First-principles data

LaYAu₂Si₂ (P3̄m1, trigonal) was studied in r2SCAN meta-GGA, where its number of electrons in occupied 5d states per La atom equals 2.1, its barycentre of the filled part of the La 5d band referenced to the Fermi energy equals -2.66 eV, its number of electrons in occupied 4f states per La atom equals 0.2, its barycentre of the filled part of the La 4f band referenced to the Fermi energy equals -1.94 eV, its number of electrons in occupied 4d states per Y atom equals 2.0 and its barycentre of the filled part of the Y 4d band referenced to the Fermi energy equals -2.97 eV.
Pd₈P₂Te (C2/m, monoclinic) was studied in r2SCAN meta-GGA, where its number of electrons in occupied 5p states per Te atom equals 4.0 and its barycentre of the filled part of the Te 5p band referenced to the Fermi energy equals -4.84 eV.
Ca₃Au₃Al (C2/m, monoclinic) was studied in r2SCAN meta-GGA, where its number of electrons in occupied 5d states per Au atom equals 9.8, its barycentre of the filled part of the Au 5d band referenced to the Fermi energy equals -4.97 eV, its number of electrons in occupied 3p states per Al atom equals 2.7 and its barycentre of the filled part of the Al 3p band referenced to the Fermi energy equals -2.87 eV.
Within r2SCAN meta-GGA, Y₂Au₄In₃ (P3̄m1, trigonal) is found to have a number of electrons in occupied 4d states per Y atom of 2.2, a barycentre of the filled part of the Y 4d band referenced to the Fermi energy of -3.04 eV, a number of electrons in occupied 5d states per Au atom of 9.6, a barycentre of the filled part of the Au 5d band referenced to the Fermi energy of -4.96 eV, a number of electrons in occupied 5s states per In atom of 1.2 and a barycentre of the filled part of the In 5s band referenced to the Fermi energy of -5.87 eV.
Within r2SCAN meta-GGA, Ti₅PtZn₄ (P4/mmm, tetragonal) is found to have a number of electrons in occupied 3d states per Ti atom of 3.1, a barycentre of the filled part of the Ti 3d band referenced to the Fermi energy of -1.65 eV, a number of electrons in occupied 5d states per Pt atom of 8.9, a barycentre of the filled part of the Pt 5d band referenced to the Fermi energy of -4.29 eV, a number of electrons in occupied 3d states per Zn atom of 9.9 and a barycentre of the filled part of the Zn 3d band referenced to the Fermi energy of -7.40 eV.
BaPd5Ge2 (Immm) was studied in r2SCAN meta-GGA, where its number of electrons in occupied 4p states per Ge atom equals 2.9 and its barycentre of the filled part of the Ge 4p band referenced to the Fermi energy equals -3.80 eV.
Within r2SCAN meta-GGA, V₄CrAl₃ (Pmmm, orthorhombic) is found to have a number of electrons in occupied 3d states per V atom of 4.0, a barycentre of the filled part of the V 3d band referenced to the Fermi energy of -1.40 eV, a number of electrons in occupied 3d states per Cr atom of 5.1, a barycentre of the filled part of the Cr 3d band referenced to the Fermi energy of -1.63 eV, a number of electrons in occupied 3p states per Al atom of 2.5 and a barycentre of the filled part of the Al 3p band referenced to the Fermi energy of -3.18 eV.
C₁₂H₁₂Br₆N₆Re (P1̄, triclinic) was studied in r2SCAN+rVV10, where its number of electrons in occupied 1s states per H atom equals 0.5, its barycentre of the filled part of the H 1s band referenced to the valence band edge Ev equals -6.49 eV, its number of electrons in occupied 4p states per Br atom equals 5.4 and its barycentre of the filled part of the Br 4p band referenced to the valence band edge Ev equals -2.01 eV.